Simulation summary

formula, symmetry, system, functional, result
α-Bi2O5Se, -, "neutral V(O) center, Wyckoff position 8d at (0.3, 0.16, 0.75), in the O-rich limit", r2SCAN+rVV10, formation energy without structural relaxation 3.08 eV; change in total magnetic moment 0.0 μ_B
Zn2CuCa2P3, P6_3/mmc, "neutral V(Ca) center, Ca-rich limit", DFT (r2SCAN), formation energy without structural relaxation 3.16 eV; change in total magnetic moment 0.0 μ_B
Al4C2SeS, I-4, "neutral V(Se) center, Se-rich limit", DFT (r2SCAN), formation energy without structural relaxation 4.38 eV; change in total magnetic moment 0.0 μ_B
FeTaGe, Pnma, "neutral V(Ge) center, Ge-rich limit", DFT (r2SCAN), formation energy without structural relaxation 3.10 eV
eta-Fe3Nb3N, -, "neutral V(N) center, N-rich limit", DFT (r2SCAN), formation energy without structural relaxation 3.67 eV; change in total magnetic moment -0.7 μ_B
Rh2BaSi2, P2_1/c, "neutral V(Rh) center, 4e site (0.14, 0.67, 0.67), under Rh-rich conditions", DFT (r2SCAN), formation energy without structural relaxation 2.91 eV; change in total magnetic moment 0.0 μ_B
atokite (SnPd3), -, "neutral V(Pd) center, Pd-rich limit", DFT (r2SCAN), formation energy without structural relaxation 1.31 eV; change in total magnetic moment 0.0 μ_B
Nd2BC, C2/m, "neutral C vacancy, C-rich", r2SCAN+rVV10, formation energy without structural relaxation 1.77 eV
Ir3Ca5O12, P-62m, "neutral V(Ir) center, Ir-rich limit", DFT (r2SCAN), formation energy without structural relaxation 8.62 eV
Sc2Ba3O6, I4/mmm, "neutral V(O) center, 8g position, fractional coordinates 0, 0.5, 0.09, O-rich chemical potential", DFT (r2SCAN), formation energy without structural relaxation 6.84 eV
Y3ScO6, Ia-3, "neutral Sc vacancy, Sc-rich", DFT (r2SCAN), formation energy without structural relaxation 15.76 eV; change in total magnetic moment 1 μ_B
GaCs6Sb3, P2_1/m, "neutral V(Cs) center, 2e site (0.74, 0.25, 0.22), under Cs-rich conditions", r2SCAN+rVV10, formation energy without structural relaxation 1.60 eV; change in total magnetic moment 0.9 μ_B
wurtzite-stannite CZGS, -, "neutral V(Zn) center, Zn-rich limit", DFT (r2SCAN), formation energy without structural relaxation 2.37 eV; change in total magnetic moment 0.0 μ_B
In7Pt3, Im-3m, "neutral V(Pt) center, Pt-rich limit", DFT (r2SCAN), formation energy without structural relaxation 2.25 eV; change in total magnetic moment 0.0 μ_B
iodic acid, P2_12_12_1, "neutral V(I) center, I-rich limit", r2SCAN+rVV10, formation energy without structural relaxation 8.92 eV; change in total magnetic moment 1 μ_B
SbAs3Se6, P2_1/m, "neutral V(As) center, 2e site (0.91, 0.25, 0.15), under As-rich conditions", r2SCAN+rVV10, formation energy without structural relaxation 2.52 eV